LuTeBr [Pmmn]; r²SCAN+rVV10; ρ_calc: 6.44 g/cm^3; E_compound − E_competing phases: 22 meV atom⁻¹; E_coh: 4.61 eV atom⁻¹
Sr₃Sn₅ [#63]; DFT (r2SCAN); ρ_calc: 5.59 g/cm^3; E_compound − E_competing phases: 13 meV atom⁻¹; E_coh: 3.34 eV atom⁻¹; DOS(E_F): 0.41 per eV per atom